We ran r2SCAN meta-GGA on FeRuTiV (space group #99) and found that its magnetisation μ0M is 0.17 T and its degree of spin polarisation at the Fermi energy is 39 %.

We ran r2SCAN+U on CoO₁₂Ru₂Sr₆ (space group #12) (temperature: 300 K) and found that its frequency at 50% cumulative lattice thermal conductivity for 100 nm grains is 69 cm⁻¹ and its frequency at 90% cumulative lattice thermal conductivity for 100 nm grains is 341 cm⁻¹.

We ran r2SCAN+rVV10 on Rb2ZnTiS4 (space group Fddd) and found that its E_above_hull is 9 meV/atom, its cohesive energy Ec is 4.02 eV per atom and its mass per unit volume is 3.09 g/cm³.

We ran r2SCAN meta-GGA on CrO₆PaY (space group #149) and found that its mean Bader charge on yttrium atoms is 2.23 e, its mean Bader charge on chromium atoms is 2.06 e, its mean Bader charge on protactinium atoms is 3.02 e and its mean Bader charge on oxygen atoms is -1.22 e.

We ran r2SCAN+rVV10 on the tetragonal NbIr(101)/cubic AlSb(110) interface and found that its shortest nearest-neighbor distance across the interface is 2.38 angstrom and its interfacial dipole is 0.0183 eV.

We ran r2SCAN with HSE06 band edges on Mg on Na's site in Na3SbO3 (space group I-43m) (in the growth that favours it most) (remark: further charges may be stable) and found that its formation energy ΔEf with the Fermi level at the center of the bandgap is 1.16 eV.

We ran r2SCAN0 on Al₆AsP₂Sb₃ (space group #156) and found that its calculated min. direct gap is 1.826 eV.

When Ba₃Ge₃In₈ (space group #71) is calculated with r2SCAN meta-GGA, the unscreened free-carrier plasma energy ħω_p is 3.34 eV, the minimum Drude plasma frequency over polarization directions is 2.97 eV, the energy of the lowest plasmon mode is 10.92 eV, the Q_LSP (−ε′/ε″) at 633 nm is 0.33, the solar absorptance αs (opaque) is 33 % and the fraction of daylight transmitted by a 10-nm-thick film is 19 %.

When the complex formed by fluorine at the oxygen position and a nitrogen vacancy in N₂OSi₂ (space group #36) is calculated with HSE06 hybrid DFT (remark: F_O–v_N can rearrange into a lower defect; at or just beyond a band edge in HSE06), the (2−/3−) thermodynamic transition level above the valence band edge is 6.84 eV and the (2−/3−) thermodynamic transition level below the conduction band edge is -0.24 eV.

When V3W3Ge2 (space group R32) is calculated with r2SCAN meta-GGA, the product of resistivity and electron mean free path along the least favourable axis is 18.5 ×10⁻¹⁶ Ω m².

We ran r2SCAN meta-GGA on the (111) surface of Fe2NiGa (space group F-43m) (ending in half a plane of Fe over Ga) and found that its work function φ is 4.16 eV.

When melt-quenched amorphous (Nb₂O₅)₀.₃₆₁(TiO₂)₀.₆₃₉ is calculated with r2SCAN+rVV10 (remark: a learned potential made the glass), the mean Born charge of Nb is 6.32 e, the mean Born charge of O is -2.58 e and the mean Born charge of Ti is 5.30 e.

We ran r2SCAN+rVV10 on GaI₆In₂Tl₃ (space group #12) and found that its Ga 4s orbital occupancy per atom is 2.0, its mean energy of the filled gallium 4s states measured from the valence band edge is -3.94 eV, its Ga 4p orbital occupancy per atom is 1.0, its I 5p orbital occupancy per atom is 5.2 and its mean energy of the filled iodine 5p states measured from the valence band edge is -2.44 eV.

When CCuFKO₃ (space group #26) is calculated with r2SCAN and HSE06, the high-frequency dielectric constant is 2.63, the ε0 − ε∞ is 3.14, the refraction index is 1.62, the birefringence δ is 0.152, the normal-incidence reflectance below the band gap is 0.056 and the electronic dipole polarizability is 7.54 Å³ per formula unit.

We ran r2SCAN meta-GGA on CeHf₃O₈ (space group #1) (remark: signs depend on the cell's orientation) and found that its electrooptic constant r61 is -2.24 pm/V, its electrooptic constant r13 is 2.05 pm/V, its electrooptic constant r31 is 1.30 pm/V, its electrooptic constant r51 is 1.24 pm/V, its electrooptic constant r62 is 1.02 pm/V and its electrooptic constant r21 is -0.93 pm/V.

We ran r2SCAN+rVV10 on CI3F (space group Pnma) (at 3 GPa) (remark: doubtful) and found that its hole effective mass (harmonic mean over directions) is 0.845 m₀.

When GaO₃Y (space group #15) is calculated with r2SCAN meta-GGA, the ΔEf is -2.98 eV per atom.

We ran PET-OMat-S (machine-learned potential) on Cu₂GaSc₂ (space group #127) (ε_[110] = -1.2%, uniaxial) and found that its atomic volume is 17.0 A^3/atom.

We ran r2SCAN+rVV10 with the gap of HSE06, with independent particles on zinc blende PoZn and found that its imaginary refractive index k of the film at 365 nm is 1.51 and its Re(ñ) of the film at 365 nm is 3.01.

We ran GW (G₀W₀@r2SCAN) on NiRhF6 (space group R-3) and found that its separation of the spin-resolved valence band edges Ev↑ and Ev↓ is 0.45 eV, its separation of the spin-resolved conduction band edges Ec↑ and Ec↓ is 2.38 eV, its Z(VBM) is 0.57 and its quasiparticle residue at the bottom of the conduction band is 0.62.

We ran r2SCAN+rVV10 on PtRb₂Se₂ (space group #71) (temperature: 300 K) and found that its lattice thermal conductivity κL of an individual 100 nm crystallite along the a axis is 3.8 W/mK, its b-axis κph within one 100 nm crystallite is 0.97 W/mK and its intragranular κ_lat along the c axis (grain size 100 nm) is 1.1 W/mK.

We ran GGA-PBEsol on AuInPd₄ (space group #156) and found that its DOS near EF (about ±0.2 eV) is 1.013 states/eV per atom, its polycrystalline shear modulus in the Voigt-Reuss-Hill approximation is 36.77 GPa, its E_Hill is 102.7 GPa, its C11 is 190.3 GPa, its C12 is 144.7 GPa and its C13 is 135.3 GPa.

When Mg₅S₃Se₂ (space group #8) is calculated with PET-OMAD-S (machine-learned potential), the atomic volume is 23.9 A^3/atom.

When Tl4Pm3BiS8 (space group R-3m) is calculated with r2SCAN+rVV10, the effective mass of electrons in the (001) plane is 0.47 m₀ and the conduction-band effective mass along c is 0.35 m₀.

We ran r2SCAN meta-GGA on Rh2ZnSi (space group P4/mmm) and found that its unscreened plasma frequency is 5.45 eV, its root-mean-square Fermi velocity is 6.70 ×10⁵ m/s, its ρ0λ product is 12.8 ×10⁻¹⁶ Ω m², its ωp,min is 5.10 eV, its plasma frequency along the direction where it is highest is 6.10 eV and its ρ × λ (best axis) is 8.72 ×10⁻¹⁶ Ω m².

When the tetragonal RuIn₃(100)/tetragonal HfO₂(001) heterojunction, fit 2 is calculated with r2SCAN+rVV10 with HSE06 band edges, the valence band discontinuity ΔEv (positive if higher in the film) is 4.78 eV and the conduction band discontinuity ΔEc (positive if higher in the film) is -0.969 eV.

When Sc2MoO6 (space group I-42m) is calculated with rMS-RPBEl, the atomic volume is 12.6 A^3/atom.

We ran r2SCAN meta-GGA on Li₆N₄W (space group #137) and found that its atomic volume is 9.8 A^3/atom.

When Ca₅MnPb₃ (space group #193) is calculated with r2SCAN meta-GGA, the product of resistivity and electron mean free path along the least favourable axis is 68.9 ×10⁻¹⁶ Ω m².

We ran r2SCAN meta-GGA on Ag6TaF12 (space group R-3) and found that its modulus of rigidity is 4.5 GPa, its Young's modulus of elasticity is 13.2 GPa, its Poisson ratio is 0.45, its mass per unit volume is 5.81 g/cm³, its bulk modulus B is 44.0 GPa and its universal anisotropy index (5G_V/GR + KV/KR − 6) is 1.9.

When Ag₄Ga₂Mg₃ (space group #12) is calculated with r2SCAN meta-GGA, the DOS(EF) is 0.23 per eV per atom.

We ran r2SCAN meta-GGA on MgMnPd6 (space group P4/mmm) and found that its N_3d(EF) of Mn in states/(eV·Mn atom) is 0.21 and its N_4d(EF) of Pd in states/(eV·Pd atom) is 0.91.